Calculated properties

PET-OMat-S (machine-learned potential) run on Zn5S2SeTe2 in R3m finished: unit cell volume (hexagonal axes) = 735.4 Å³, number of formula units Z = 3
DFT-PBE run on Bi1 F6 Zn1 in R3̄ finished: cell volume V (hexagonal axes, Z = 3) = 411.1 Å³
DFT-PBEsol run on YNbC2 in R-3m finished: cell volume (hexagonal axes, 12 atoms) = 154.6 Å³, volume per atom = 12.88 Å³
DFT (r2SCAN) run on Cd4 Se15 Zn12 in I4̄3m finished: unit cell volume = 1455 Å³, number of formula units Z = 2, volume per atom = 23.47 Å³
DFT-PBE run on Al1 As3 Ga2 in Cm finished: volume of the conventional unit cell (Z = 4) = 568.6 Å³, volume per atom = 23.69 Å³
GAM run on Cu2 In2 Pd1 in R3̄m finished: volume of the conventional unit cell (hexagonal axes, 15 atoms) = 258.6 Å³, volume per atom = 17.24 Å³
MACE-MPA-0 (machine-learned potential) run on Co1 Mo1 in Pnma finished: conventional cell volume = 103.5 Å³, number of formula units Z = 4
DFT (r2SCAN) run on Al4 Ba2 Pd1 Pt3 in P4̄m2 finished: volume of the conventional unit cell (10 atoms) = 210.6 Å³
MS-PBEl run on Ag2 Cu1 P1 Se4 in I4̄ finished: conventional cell volume = 377.3 Å³, number of atoms in the cell = 16
HSE12 run on HfTiP in P-62m finished: volume of the unit cell (9 atoms) = 142.4 Å³
DFT-PBEsol run on Mg4 S1 Se4 Zn1 in P1 finished: cell volume V = 246.2 Å³, number of formula units Z = 1
DFT (LDA) run on Pt1 Sb2 in P3̄m1 finished: cell volume = 68.89 Å³, number of formula units Z = 1
DFT (r2SCAN) run on cubic double perovskite Sr₂AlTaO₆ finished: conventional cell volume = 472.0 Å³, number of formula units Z = 4
MACE-MPA-0+D3(BJ) (machine-learned potential) run on Bi1 Ca2 O6 Ta1 in Amm2 finished: unit cell volume = 420.3 Å³, number of formula units Z = 2
r2SCAN+rVV10 run on In2 Mo1 S2 in P3m1 finished: unit cell volume (Z = 3) = 316.8 Å³
hybrid DFT (HSE06) run on Cd1 Na2 O2 in P2₁/c finished: volume of the unit cell (20 atoms) = 288.2 Å³